With MACE-MPA-0 (machine-learned potential), we obtain for Ba2O4PbSr (Cmmm) a unit cell volume of 320.4 Å³ and a number of formula units Z of 2. Calculations on Ba2Ge2MgZn (C2/m) with SevenNet-0 (machine-learned potential) yield a unit cell volume (24 atoms) of 720.7 Å³.